Calculated properties

## rock-salt AgCl (Fm-3m), (001) surface, 8.2 Å film
TPSS results
surface electron affinity: 4.17 eV
expt.: AgCl (Fm-3m): surface electron affinity 3 eV